Calculated properties

We ran GGA-PBEsol on LuNbO₄ [P4̄m2] and found that its unit cell volume (Z = 1) is 66.22 Å³.
We ran HSE06+D3 on Ag₂SnSe₂S [Cmc2₁] and found that its unit cell volume (Z = 4) is 610.8 Å³.
When LaIr2B2 [Fddd] is calculated with r2SCAN+rVV10, the unit cell volume (40 atoms) is 608.4 Å³ and the volume per atom is 15.21 Å³.
When Fe₄RuRh₃ [P4/mmm] is calculated with r2SCAN meta-GGA, the unit cell volume (8 atoms) is 107.7 Å³.
We ran WC on YScGa₆ [P4/mmm] and found that its unit cell volume (Z = 1) is 143.2 Å³ and its volume per atom is 17.90 Å³.
When InAuSb₂ [Pmm2] is calculated with r2SCAN meta-GGA, the unit cell volume is 100.8 Å³ and the number of formula units Z is 1.
When Ca3MgS4 [Cmmm] is calculated with GGA-PBEsol, the unit cell volume is 338.6 Å³ and the number of formula units Z is 2.
We ran DFT-LDA on ordered In₀.₇₅Ga₀.₂₅P [P4̄3m] and found that its unit cell volume (8 atoms) is 187.4 Å³ and its volume per atom is 23.43 Å³.
We ran r2SCAN meta-GGA on TiTaAlC [P6₃mc] and found that its unit cell volume is 112.1 Å³ and its number of atoms in the cell is 8.
When L10 PtHg is calculated with GGA-PBE, the unit cell volume (Z = 1) is 36.14 Å³.
When L12 Mn₃Ir [Pm3̄m] is calculated with r2SCAN+D3, the unit cell volume is 54.80 Å³, the number of formula units Z is 1 and the volume per atom is 13.70 Å³.
We ran DFT-LDA on NiSe₆I₂ [P1̄] and found that its unit cell volume is 223.7 Å³, its number of atoms in the cell is 9 and its volume per atom is 24.86 Å³.
We ran r2SCAN meta-GGA on GaTaO₃ [R3m] and found that its unit cell volume (hexagonal axes) is 192.2 Å³, its number of atoms in the cell is 15 and its volume per atom is 12.81 Å³.
We ran GGA-PBE on TiSnS₄ [Imma] and found that its unit cell volume (Z = 4) is 542.5 Å³.
We ran PET-OMat-S (machine-learned potential) on Ga₂TeSe₂ [P1] and found that its unit cell volume is 286.8 Å³ and its number of formula units Z is 2.
When AcCoO₃ [Pm3̄m] is calculated with r2SCAN+U, the unit cell volume (5 atoms) is 60.30 Å³.
We ran r2SCAN+rVV10 on CaPb2S3 [Immm] and found that its unit cell volume (Z = 2) is 302.6 Å³.
When ordered Si₀.₅Ge₀.₅ [Pmma] is calculated with r2SCAN meta-GGA, the unit cell volume (4 atoms) is 85.86 Å³.
We ran r2SCAN meta-GGA on BaCdAs [C2/m] and found that its unit cell volume is 346.7 Å³, its number of formula units Z is 4 and its volume per atom is 28.89 Å³.
We ran vdW-DF3-opt2 on Cs2AgCl4 [I4/mmm] and found that its unit cell volume is 439.3 Å³ and its number of atoms in the cell is 14.
When LiNaTa2O6 [P4/mmm] is calculated with GGA-PBE, the unit cell volume is 125.2 Å³ and the number of atoms in the cell is 10.
When Rb₂Ta₃S₆ [Cmc2₁] is calculated with r2SCAN meta-GGA, the unit cell volume (44 atoms) is 984.7 Å³.
We ran PET-OMat-S (machine-learned potential) on TbB₁₂ [Fm3̄m] and found that its unit cell volume is 421.6 Å³ and its number of formula units Z is 4.
We ran GGA-PBEsol on ZnScAlSnN₄ [Pm] and found that its unit cell volume (Z = 1) is 102.6 Å³ and its volume per atom is 12.83 Å³.